DFT results

According to r²SCAN+rVV10, CuCsS [Cmcm] has a vibrational free energy (50 K) of 24 meV/atom, a vibrational free energy (100 K) of 16 meV/atom, a vibrational free energy (200 K) of -13 meV/atom, a vibrational free energy (298 K) of -53 meV/atom, a vibrational free energy (600 K) of -219 meV/atom and a vibrational free energy (1000 K) of -499 meV/atom.

At the DFT-r2SCAN level, an isolated Si impurity in C15 Co$_2$Ta (remark: it replaces Co) shows a heat of solution at saturation of 0.16 eV and a change of volume of 0.5 Å³ per solute atom.

According to DFT-r2SCAN, EuTiP$_2$O$_8$ [C2] has a nearest neighbours (P–O) of 1.52 Å, a nearest neighbours (Ti–O) of 1.89 Å and a nearest neighbours (Eu–O) of 2.51 Å.

At the r²SCANh level, BaCa11C24 [Pm] shows a magnetic moment of 0.0 μB per atom.

At the DFT-r2SCAN level, Si$_2$ZrGeO$_8$ [I$\bar{4}$2m] shows a hole mass (harmonic mean over directions) of 2.037 m_e.

According to DFT-r2SCAN, PdBaF$_4$ [I4/mcm] has a volume of 17 Å³ per atom.

According to DFT-r2SCAN, RbRuO4 [I41/a] has a formation energy of -1.2 eV per atom.

At the DFT-r2SCAN level, Sn$_4$PdIr$_3$Ca$_2$ [P$\bar{4}$m2] shows a states at the Fermi level of 0.65 per eV per atom.